crystal; space group; theory; remark; formation energy [eV per atom]
Mg2GdNi9; R-3m; PET-OMat-S (machine-learned potential); -; -0.26
YRh5SnP2 (yttrium rhodium tin phosphide); #123; r2SCAN; -; -0.94
Mn12O17F7; P1; r2SCAN+U; -; -2.10
Ca-Ag-Ga compound Ca6AgGa5; #65; r2SCAN; -; -0.45
CaMn2O4 (calcium manganese oxide); #63; r2SCAN+U; -; -2.42
BaTiF6 (barium titanium fluoride); #166; r2SCAN; -; -3.97
Co2 Sb2 Se5; #31; r2SCAN+rVV10; -; -0.29
YCdInO4 (yttrium cadmium indium oxide); #160; MACE-MPA-0 (machine-learned potential); -; -2.13
Pb3(B3O7)(NO3); Pnma; BEEF-vdW; -; -1.61
Sb1 Te1 Ti2; #187; r2SCAN+rVV10; -; -0.65
Pt-In-Ga compound Pt5In2Ga; #55; r2SCAN+rVV10; doubtful: it includes the strain energy of another functional's geometry; -0.54
ScFeRuSi2; I-4m2; r2SCAN; -; -0.66
ZrTi2NbN4 (zirconium titanium niobium nitride); #10; r2SCAN; -; -1.71
Sc-Mo-Al compound Sc2MoAl5; #107; AM05; doubtful: it includes the strain energy of another functional's geometry; -0.32
Mn-Cu-Bi compound MnCuBi; #129; r2SCAN; -; 0.10
Al2 In3 P3 Sb2; #160; r2SCAN+D3(BJ)-ATM+SOC; doubtful: it includes the strain energy of another functional's geometry; -0.30